hexagonal AsTa3Te3 (space group P6_3/m, #176), element: Te / r²SCAN, harmonic / r2SCAN rms vibrational amplitude of Te per Cartesian direction at 298 K: 0.076 angstrom